DFT results

When dimolybdenum carbide (111) covered by strontium(001) is calculated with r²SCAN+rVV10, the reversible work per unit area to separate the interface into two free surfaces is 1.87 J/m^2, the adhesion energy W$_{ad}$ (capped at twice the metal's surface energy) is 0.84 J/m^2, the Young contact angle θ$_Y$ is 0 deg and the metal–substrate distance is 1.63 Å. We ran r²SCAN+rVV10 on hafnium trisulfide (001) (P2$_1$/m) grown on gallium nitride (11$\bar{2}$0) (P6$_3$mc) and found that its work per unit area to separate the interface into two free surfaces is 0.35 J/m^2, its smallest cross-interface atomic separation is 2.92 Å and its interface dipole potential is -0.63 eV. When gold(111) (Fm$\bar{3}$m) grown on Pt$_3$Te$_4$(0001) (R$\bar{3}$m) is calculated with r²SCAN+rVV10, the work per unit area to separate the interface into two free surfaces is 1.14 J/m^2, the smallest cross-interface atomic separation is 2.72 Å and the work function difference (Au minus Pt$_3$Te$_4$) is 0.463 eV. We ran r²SCAN+rVV10 on Ti-terminated titanium silicon carbide (0001) covered by cadmium(0001) and found that its reversible work per unit area to separate the interface into two free surfaces is 3.06 J/m^2, its adhesion energy W$_{ad}$ (capped at twice the metal's surface energy) is 0.919 J/m^2, its Young contact angle θ$_Y$ is 0 deg and its metal–substrate distance is 2.42 Å.